Compound  Space group  Functional  Result
BaLaPt  P-3m1  r²SCAN+rVV10  nearest neighbours (La–Pt) 2.89 Å; nearest neighbours (Ba–Pt) 3.37 Å
Sr2CrPt4Ge3  P-4m2  DFT (r2SCAN)  nearest neighbours (Pt–Ge) 2.50 Å; nearest neighbours (Cr–Pt) 2.57 Å; nearest neighbours (Sr–Pt) 3.29 Å
Cu$_3$Nb$_2$O$_8$ (copper niobium oxide)  P$\bar{1}$, No. 2  DFT (r2SCAN)  nearest neighbours (Nb–O) 1.80 Å; nearest neighbours (Cu–O) 1.88 Å
ZrAgTlTeSeS  P2$_1$/m, No. 11  r²SCAN+rVV10  nearest neighbours (Zr–S) 2.59 Å; nearest neighbours (Ag–Se) 2.61 Å; nearest neighbours (Ag–Te) 2.83 Å; nearest neighbours (Tl–S) 3.24 Å
YRhP (yttrium rhodium phosphide)  P2$_1$3, No. 198  DFT (r2SCAN)  nearest neighbours (Rh–P) 2.27 Å; nearest neighbours (Y–P) 2.87 Å
FeCrO$_3$ (iron chromium oxide)  R$\bar{3}$, No. 148  r²SCAN+U  nearest neighbours (Fe–O) 1.95 Å; nearest neighbours (Cr–O) 1.97 Å
Sr-Ni compound Sr$_2$Ni  Pnma, No. 62  r²SCAN+rVV10  nearest neighbours (Ni–Ni) 2.29 Å; nearest neighbours (Sr–Ni) 2.97 Å
Lu3Mg2MnS8  R-3m  DFT (r2SCAN)  nearest neighbours (Mg–S) 2.42 Å; nearest neighbours (Mn–S) 2.54 Å; nearest neighbours (Lu–S) 2.64 Å
Ca-Fe-Pb compound Ca$_5$FePb$_3$  P6$_3$/mcm, No. 193  DFT (r2SCAN)  nearest neighbours (Ca–Fe) 3.13 Å; nearest neighbours (Ca–Pb) 3.19 Å; nearest neighbours (Ca–Ca) 3.41 Å
CsTi$_2$Cl$_7$ (cesium titanium chloride)  P2/c, No. 13  r²SCAN+U+rVV10  nearest neighbours (Ti–Cl) 2.28 Å; nearest neighbours (Cs–Cl) 3.57 Å
ordered CaGa$_{0.25}$Al$_{0.75}$  Pmm2, No. 25  DFT (r2SCAN)  nearest neighbours (Al–Al) 2.69 Å; nearest neighbours (Ga–Al) 2.70 Å; nearest neighbours (Ca–Ga) 3.18 Å; nearest neighbours (Ca–Al) 3.19 Å
BaSb2Se4  Cmcm  r²SCAN+rVV10  nearest neighbours (Sb–Se) 2.76 Å; nearest neighbours (Ba–Se) 3.17 Å
Rb$_6$Pd$_2$O$_5$ (rubidium palladium oxide)  Cm, No. 8  DFT (r2SCAN)  nearest neighbours (Pd–O) 1.96 Å; nearest neighbours (Rb–O) 2.70 Å
La-Ir-Pd compound La$_4$Ir$_2$Pd  C2/m, No. 12  DFT (r2SCAN)  nearest neighbours (La–Ir) 2.83 Å; nearest neighbours (Ir–Pd) 2.96 Å
KFeIrO$_6$ (potassium iron iridium oxide)  C2, No. 5  r²SCAN+U  nearest neighbours (Ir–O) 1.80 Å; nearest neighbours (Fe–O) 1.83 Å; nearest neighbours (K–O) 2.72 Å
YPtSi3  P2/m  DFT (r2SCAN)  nearest neighbours (Si–Si) 2.34 Å; nearest neighbours (Pt–Si) 2.36 Å; nearest neighbours (Y–Si) 3.06 Å
KPdSn  C2/m  DFT (r2SCAN)  nearest neighbours (Pd–Sn) 2.66 Å; nearest neighbours (K–Pd) 3.31 Å
Ba2CaCuFe2F14  C2/c  r²SCAN+U  nearest neighbours (Cu–F) 1.87 Å; nearest neighbours (Fe–F) 1.91 Å; nearest neighbours (Ca–F) 2.26 Å; nearest neighbours (Ba–F) 2.66 Å
Li$_8$CoN$_3$ (lithium cobalt nitride)  C2/m, No. 12  DFT (r2SCAN)  nearest neighbours (Co–N) 1.80 Å; nearest neighbours (Li–N) 1.92 Å; nearest neighbours (Li–Li) 2.10 Å
WCoP  P-62m  DFT (r2SCAN)  nearest neighbours (Co–P) 2.16 Å; nearest neighbours (W–P) 2.35 Å
Mg-Ir compound MgIr  Cmmm, No. 65  DFT (r2SCAN)  nearest neighbours (Ir–Ir) 2.61 Å; nearest neighbours (Mg–Ir) 2.62 Å
Cd(HF)(AsF6)2  P21/c  DFT (r2SCAN)  nearest neighbours (H–F) 0.94 Å; nearest neighbours (As–F) 1.69 Å; nearest neighbours (Cd–F) 2.26 Å
C$_{14}$H$_{16}$O$_2$  P$\bar{1}$, No. 2  r²SCAN+rVV10  nearest neighbours (C–H) 1.08 Å; nearest neighbours (C–O) 1.22 Å; nearest neighbours (C–C) 1.34 Å
Ag$_3$Cl$_5$F  P$\bar{1}$, No. 2  r²SCAN+rVV10  nearest neighbours (Ag–F) 2.14 Å; nearest neighbours (Ag–Cl) 2.43 Å